r2SCAN predicts that crystalline Nb3Al on amorphous ZrO2 (remark: a learned potential made the glass) has a workfunction of the detached gate metal of 4.227 eV and an unrelaxed work of separation of 3.131 J/m2. r2SCAN with spin–orbit coupling predicts that electrons in In2GeTe4 (#82) (remark: The undoped crystal's own electrons and holes change the coefficient by 10 μV/K or more up to 10¹⁸ per cm³ at 600 K and up to 10¹⁹ at 900 K, and the second set's often at heavier doping and lower temperature too. Those values hang on the gap, and on giving electrons and holes the same relaxation time. r2SCAN usually makes a gap too narrow. HSE06 gives these bands a gap of 0.99 eV) has a S (600 K, doping 1e+18 cm⁻³) of -628 μV K⁻¹, a S (600 K, doping 1e+19 cm⁻³) of -470 μV K⁻¹, a S (600 K, doping 1e+20 cm⁻³) of -280 μV K⁻¹ and a S (600 K, doping 1e+21 cm⁻³) of -117 μV K⁻¹.